Simulation summary

With r2SCAN+rVV10, we obtain for cubic perovskite AgNiF₃ (space group Pm3̄m) a total spin moment of 0.00 μB per formula unit.

With DFT-r2SCAN, we obtain for FePt₂Cu (space group I4/mmm) a total spin moment of 4.0 μB per formula unit.

Calculations on Pb4Sn2TaSbO13 (space group C2) with r2SCANh yield a total spin moment of 0.00 μB/formula unit.

With DFT-r2SCAN, we obtain for Fe2Ni (space group Cmcm) a magnetic moment of 6.6 μB per formula unit.

Calculations on TbNbO4 (space group C2/c) with DFT-HSE06 (remark: other calculations of this phase find no net moment) yield a net magnetic moment of 6.0 μB/formula unit.

With r2SCAN+rVV10, we obtain for Sr₃DyRhO₆ (space group R3̄c) (remark: 4f moments left out) a magnetic moment of 0.00 μB/formula unit.

With DFT-PBE, we obtain for NbB₁₂ (space group Fm3̄m) a net moment per formula unit of 0.00 μB.

With DFT-r2SCAN, we obtain for HgZnBe₂S₄ (space group I4̄2m) a net moment per formula unit of 0.00 μB.

Calculations on KCuMnN2 (space group P-4m2) with DFT-PBE (remark: another spin order may be lower) yield a total moment μ_tot of 2.99 μB per formula unit.

With DFT-PBE, we obtain for NaCl-type LaAs a total spin moment per formula unit of 0.00 μB.

With DFT-r2SCAN, we obtain for Na₂CaHfF₈ (space group I4̄) a magnetic moment of 0.00 μB/formula unit.

With DFT-HSE06, we obtain for UCuSn (space group P6₃/mmc) (remark: other calculations of this phase find no net moment) a net magnetic moment of 2.85 μB per formula unit.

With r2SCAN+rVV10, we obtain for Au₃O₂(CO₃) (space group C2/m) a total magnetic moment per formula unit of 0.00 μB.

Calculations on RbK₂BO₃ (space group Pmmn) with DFT-r2SCAN yield a magnetic moment per formula unit of 0.00 μB.

With DFT-r2SCAN, we obtain for SrAuSnF₇ (space group P2/m) a magnetic moment per formula unit of 0.00 μB.

With DFT-r2SCAN, we obtain for Ti₄Co₂AlGa₅ (space group I4mm) (remark: another spin order may be lower) a net magnetic moment of 1.34 μB/formula unit.